When Ba2 Na1 Sr1 [F4̄3m] (lattice fixed to that of Ba₂SrCa) is calculated with r²SCAN (remark: doubtful), the Fermi-surface average of vF is 2.500 10⁵ m/s.
We ran revTPSS on ordered Hf₀.₅Zr₀.₅N [P6̄m2] (initially P6̄m2) (remark: doubtful) and found that its Fermi-surface average of vF is 4.781 10⁵ m/s.